Simulation summary

Hf<sub>2</sub>PdCu<sub>3</sub> in P4mm
functional: r2SCAN meta-GGA
bulk modulus: 154 GPa

In<sub>0.375</sub>Ga<sub>0.625</sub>As<sub>0.875</sub>Sb<sub>0.125</sub>/Al<sub>0.125</sub>Ga<sub>0.875</sub>As<sub>0.625</sub>Sb<sub>0.375</sub>, coherently strained to (001)-oriented InP
functional: HSE06 + spin-orbit coupling
conduction band offset of Al<sub>0.125</sub>Ga<sub>0.875</sub>As<sub>0.625</sub>Sb<sub>0.375</sub> with respect to In<sub>0.375</sub>Ga<sub>0.625</sub>As<sub>0.875</sub>Sb<sub>0.125</sub>: 0.424 eV
valence band offset of In<sub>0.375</sub>Ga<sub>0.625</sub>As<sub>0.875</sub>Sb<sub>0.125</sub> with respect to Al<sub>0.125</sub>Ga<sub>0.875</sub>As<sub>0.625</sub>Sb<sub>0.375</sub>: -0.117 eV
computed band gap of In<sub>0.375</sub>Ga<sub>0.625</sub>As<sub>0.875</sub>Sb<sub>0.125</sub>: 0.502 eV
computed band gap of Al<sub>0.125</sub>Ga<sub>0.875</sub>As<sub>0.625</sub>Sb<sub>0.375</sub>: 0.809 eV

Ba<sub>2</sub>ZnAs<sub>2</sub>(010) with a Pd(110) overlayer
functional: r2SCAN+rVV10 with HSE06 band edges
remark: this method failed a lab check: a barrier's change between two metals on one substrate
E<sub>c</sub> − E<sub>F</sub> at the interface: 0.419 eV
E<sub>F</sub> − E<sub>v</sub> at the interface: 0.697 eV

β-OsP<sub>4</sub>
functional: r2SCAN meta-GGA
average QTAIM atomic volume of Os: 16.9 Å3
average QTAIM atomic volume of P: 15.4 Å3